First-principles data

Calculations on ZnAlAsS (R3m, No. 160) with r2SCAN yield a unit cell volume (hexagonal axes) of 255.4 Å³ and a number of formula units Z of 3.